Calculated properties

Calculations on dicalcium germanide (#194) with r²SCAN+rVV10 yield a localized surface plasmon resonance quality factor −ε_1/ε_2 at 300 nm of 0.09.
With r²SCAN, we obtain for SrAuAs (#194) a localized surface plasmon resonance quality factor −ε_1/ε_2 at 300 nm of 0.00, a reflectance R at λ = 300 nm of 36 %, a T_vis (daylight, 10 nm thick film) of 24 % and a 300 nm reflectivity contrast between light polarizations of 17 points.